Computed values

Q: What does r2SCAN meta-GGA give for the dilute O_{B} defect in MgNi3B2 (P6422, hexagonal)?
A: The dissolution energy at saturation is 5.14 eV and the volume change is 5.9 Å³ per solute atom.

Q: What does r2SCAN meta-GGA give for the dilute B_{Ge} defect in L12 Fe3Ge?
A: The dissolution energy at saturation is 1.82 eV, the volume change is -9.1 Å³ per solute atom and the solute magnetic moment is -0.3 Bohr magnetons.